Computed values

Calculations on a native scandium interstitial (Sc_i) in xenotime-type scandium arsenate with hybrid DFT (HSE06) yield a transition level above valence band (+3/+1) of 3.21 eV, a transition level below conduction band (+3/+1) of 2.79 eV, a transition level above valence band (+1/-1) of 4.40 eV and a transition level below conduction band (+1/-1) of 1.60 eV.

With r2SCAN+rVV10, we obtain for InAu2BaSe4 in I222 an elastic constant (C11) of 91.4 GPa, an elastic constant (C12) of 42.1 GPa, an elastic constant (C13) of 26.5 GPa, an elastic constant (C22) of 62.0 GPa, an elastic constant (C23) of 25.3 GPa and an elastic constant (C33) of 50.4 GPa.

Calculations on AlCo3Ti2 in R-3m with SevenNet-l3i5 (machine-learned potential) yield a shear modulus (Hill average) of 60.23 GPa, a Young's modulus (Hill average) of 163.3 GPa, an elastic constant C11 of 285.9 GPa, an elastic constant C12 of 130.9 GPa, an elastic constant C13 of 143.5 GPa and an elastic constant C33 of 292.7 GPa.

With DFT (r2SCAN), we obtain for In2CoLa in Cmcm an interband ε2 (0.5 eV) of 26, an interband ε2 (0.75 eV) of 29, an interband ε2 (1 eV) of 22, an interband ε2 (1.25 eV) of 19, an interband ε2 (1.5 eV) of 24 and an interband ε2 (2 eV) of 23.

Calculations on Ga2Rh2Ge in P-3m1 with DFT (r2SCAN) yield an interband ε2 (0.5 eV) of 37, an interband ε2 (0.75 eV) of 21, an interband ε2 (1 eV) of 7.0, an interband ε2 (1.25 eV) of 4.1, an interband ε2 (1.5 eV) of 5.7 and an interband ε2 (2 eV) of 19.

With r2SCAN+rVV10, we obtain for amorphous La47Hf30Al23 oxide (remark: a learned potential made the glass; this method failed its lab check; its conductivities tend to be low) a Allen-Feldman thermal conductivity at 300 K of 0.740 W/(m K) and a thermal diffusivity at 300 K of 0.328 mm²/s.

Calculations on Ce2N2Te in P-3m1 with DFT (PBEsol) yield a theoretical band gap of 0.3 eV.

With DFT (r2SCAN), we obtain for PuCr2Na2S6 in C2/m an effective density of valence states at 300 K of 4.2e+20 per cm³, a distance to the next valence band of its spin of 0.09 eV and a distance to the valence top of the other spin of 0.52 eV.

Calculations on CdK6As2Se in R-3m with r2SCAN+rVV10 yield a volume of 37 Å³/atom.

Calculations on OsNaAsO6 in C2 with DFT (r2SCAN) yield an electron mass (at 2° from c) of 5.8 m_e and an electron mass (along b) of 8.5 m_e.

With r2SCAN with HSE06 band edges, we obtain for a substitutional fluorine impurity at the oxygen site (F_O) in Al4Sc2Sr6O15 in C2 (site 4c at 0.07 0.61 0.69, in the growth that favours it most) (remark: further charges may be stable) a formation energy with Fermi level at valence band top (charge +1) of -3.62 eV and a formation energy with Fermi level at valence band top (charge -1) of 6.05 eV.

With DFT (r2SCAN), we obtain for Sr2CoAuN in P4/mmm a unscreened plasma energy of free electrons of 3.62 eV, a lowest plasmon of 11.46 eV, a sunlight absorbed by an opaque piece of 54 %, a daylight through a 10 nm film of 44 %, a width of hyperbolic range of 0.00 eV and a mean interband ε2 from 800 to 2500 nm of 16.

With DFT (r2SCAN), we obtain for chalcopyrite AlGaP2 (at 300 K) a lattice thermal conductivity of 46 W/(m K), an isotopically pure lattice thermal conductivity of 47 W/(m K), a lattice thermal conductivity in 100 nm grains of 12 W/(m K), a lattice thermal diffusivity of 27 mm²/s, an isochoric heat capacity of 1.72 MJ/(m³ K) and a heat capacity weighted anharmonic linewidth percent of frequency of 0.46.

Calculations on Hf2YbH7 in I4mm with DFT (r2SCAN) yield a plasma frequency of 2.96 eV, a rms Fermi velocity of 6.70 ×10⁵ m/s, a resistivity times mean free path of 37.8 ×10⁻¹⁶ Ω m², a lowest plasma frequency of 0.39 eV, a highest plasma frequency of 3.62 eV and a resistivity times mean free path along best axis of 25.4 ×10⁻¹⁶ Ω m².

Calculations on LuAsP4 in P21/m with DFT (r2SCAN) yield an energy of formation of -0.6 eV/atom.

With DFT (r2SCAN), we obtain for osmium in P63/mmc a depth of absorption at 30.4 nm by TDDFT of 22.1 nm, a depth of absorption at 58.4 nm by TDDFT of 3.4 nm, a reflectance at 30.4 nm by TDDFT of 1.68 % and a reflectance at 58.4 nm by TDDFT of 43.9 %.

With r2SCAN+rVV10, we obtain for the (001) surface of InScMgS4 in P2/c a surface ionization energy of 6.1 eV.

Calculations on SnPbS2 in Pmn21 with r2SCAN+rVV10 yield a density of 6.38 g/cm³ and a cohesive energy of 3.77 eV/atom. In experiments on SnPbS2 (teallite, Pnma), the density is 6.36 g/cm³ (measured on mineral).

Calculations on Y2TiPt2In3 in Amm2 with DFT (r2SCAN) yield a plasma frequency of 3.59 eV, a rms Fermi velocity of 4.55 ×10⁵ m/s, a resistivity times mean free path of 18.5 ×10⁻¹⁶ Ω m², a lowest plasma frequency of 2.53 eV, a highest plasma frequency of 4.91 eV and a resistivity times mean free path along best axis of 11.1 ×10⁻¹⁶ Ω m².

With DFT (r2SCAN), we obtain for In3RhMg3Ge2 in P-62m a unscreened plasma energy of free electrons of 4.95 eV, a least unscreened plasma energy over polarisations of 4.10 eV, a lowest plasmon of 13.67 eV, a plasmonic quality −ε1/ε2 at 633 nm of 0.02, a sunlight absorbed by an opaque piece of 40 % and a daylight through a 10 nm film of 16 %.

With r2SCAN+rVV10 with HSE06 band edges, we obtain for an yttrium-on-copper antisite (Y_Cu) in CuYBaTe3 in Cmcm (remark: further charges may be stable) a transition level above valence band (+2/+1) of 1.04 eV, a transition level below conduction band (+2/+1) of 0.12 eV, a transition level above valence band (+1/0) of 1.13 eV and a transition level below conduction band (+1/0) of 0.03 eV.

With r2SCAN+rVV10, we obtain for bcc Cs(110) on face-centered cubic Al(100) a work of separation of 0.707 J/m², a shortest distance across of 3.48 Å and a contact potential of -2.16 eV.

With DFT (r2SCAN), we obtain for Sc4RuBi in C2/c a nearest neighbours (Sc–Ru) of 2.67 Å and a nearest neighbours (Sc–Bi) of 3.08 Å.

With r2SCAN+rVV10 with HSE06 band edges, we obtain for the AuIn2(111)/1L-HfS2 junction (remark: this method failed a lab check: a barrier's change between two contacts, against spectra) an electron barrier of 0.275 eV and a hole barrier of 1.778 eV.